{"formula": "Cu4K3Se4", "sg": "#187", "xc": "r²SCAN+rVV10, for the best-conducting or the mean polarisation", "first plasmon energy Ep (best-conducting or mean polarisation) [eV]": 1.58}
{"formula": "PdV2", "sg": "#129", "xc": "r²SCAN, for the best-conducting or the mean polarisation", "first plasmon energy Ep (best-conducting or mean polarisation) [eV]": 10.97}
{"formula": "Au3Ca2", "sg": "#139", "xc": "r²SCAN, for the best-conducting or the mean polarisation", "remark": "above a zero of ε1 at 0.99 eV that is too damped to count", "first plasmon energy Ep (best-conducting or mean polarisation) [eV]": 10.46}
{"formula": "Ag2MgCa", "sg": "#225", "xc": "r²SCAN, for the best-conducting or the mean polarisation", "remark": "above a zero of ε1 at 4.17 eV that is too damped to count", "first plasmon energy Ep (best-conducting or mean polarisation) [eV]": 7.67}
{"formula": "ordered Ba1.5Sr0.5Ir", "sg": "#164", "xc": "r²SCAN, for the best-conducting or the mean polarisation", "remark": "above a zero of ε1 at 0.81 eV that is too damped to count", "first plasmon energy Ep (best-conducting or mean polarisation) [eV]": 8.43}
{"formula": "Rh5TiScP2", "sg": "#123", "xc": "r²SCAN, for the best-conducting or the mean polarisation", "first plasmon energy Ep (best-conducting or mean polarisation) [eV]": 18.58}
{"formula": "AlRu2Th", "sg": "#225", "xc": "r²SCAN, for the best-conducting or the mean polarisation", "first plasmon energy Ep (best-conducting or mean polarisation) [eV]": 15.65}
{"formula": "Ti5Hf2ScN8", "sg": "#139", "xc": "r²SCAN, for the best-conducting or the mean polarisation", "first plasmon energy Ep (best-conducting or mean polarisation) [eV]": 2.67}
{"formula": "Au2SrNa", "sg": "#225", "case": "wavelength: 633, thickness: 10", "xc": "PBEsol, for the best-conducting or the mean polarisation", "remark": "above a zero of ε1 at 1.63 eV that is too damped to count", "first plasmon energy Ep (best-conducting or mean polarisation) [eV]": 3.69}
{"formula": "Cd2Pd", "sg": "#62", "xc": "r²SCAN, for the best-conducting or the mean polarisation", "remark": "above a zero of ε1 at 2.94 eV that is too damped to count", "first plasmon energy Ep (best-conducting or mean polarisation) [eV]": 8.53}
{"formula": "ordered Ba0.5Sr0.5Mg2", "sg": "#186", "xc": "r²SCAN, for the best-conducting or the mean polarisation", "first plasmon energy Ep (best-conducting or mean polarisation) [eV]": 9.14}
{"formula": "SnSb2Te", "sg": "#166", "xc": "r²SCAN, for the best-conducting or the mean polarisation", "first plasmon energy Ep (best-conducting or mean polarisation) [eV]": 15.61}
{"formula": "CuLi2Si", "sg": "#216", "case": "wavelength: 532, thickness: 10", "xc": "PBEsol, for the best-conducting or the mean polarisation", "first plasmon energy Ep (best-conducting or mean polarisation) [eV]": 2.29}
{"formula": "BiPbTe", "sg": "#156", "xc": "r²SCAN+rVV10, for the best-conducting or the mean polarisation", "first plasmon energy Ep (best-conducting or mean polarisation) [eV]": 6.25}
{"formula": "Zr2CBi2", "sg": "#166", "xc": "r²SCAN+rVV10, for the best-conducting or the mean polarisation", "first plasmon energy Ep (best-conducting or mean polarisation) [eV]": 16.11}
{"formula": "Y2CaTe3", "sg": "#164", "xc": "r²SCAN+rVV10, for the best-conducting or the mean polarisation", "first plasmon energy Ep (best-conducting or mean polarisation) [eV]": 1.89}